Simulation summary

r²SCAN predicts that Cu2Se3S (space group Pm) has an imaginary dielectric function ε2 (interband only) at 3 eV of 9.8 and an imaginary dielectric function ε2 (interband only) at 5 eV of 6.6.
r²SCAN predicts that Hf₂Pt₃Cu (space group No. 99) has an imaginary dielectric function ε2 (interband only) at 0.5 eV of 23, an imaginary dielectric function ε2 (interband only) at 0.75 eV of 14, an imaginary dielectric function ε2 (interband only) at 1 eV of 16, an imaginary dielectric function ε2 (interband only) at 1.25 eV of 21, an imaginary dielectric function ε2 (interband only) at 1.5 eV of 9.7 and an imaginary dielectric function ε2 (interband only) at 2 eV of 7.2.
r²SCAN predicts that ScNb (space group No. 11) has an imaginary dielectric function ε2 (interband only) at 3 eV of 17 and an imaginary dielectric function ε2 (interband only) at 5 eV of 7.8.
r²SCAN gives La6GaSn (space group P4/mmm) an imaginary dielectric function ε2 (interband only) at 0.5 eV of 46, an imaginary dielectric function ε2 (interband only) at 0.75 eV of 48, an imaginary dielectric function ε2 (interband only) at 1 eV of 46, an imaginary dielectric function ε2 (interband only) at 1.25 eV of 43, an imaginary dielectric function ε2 (interband only) at 1.5 eV of 37 and an imaginary dielectric function ε2 (interband only) at 2 eV of 23.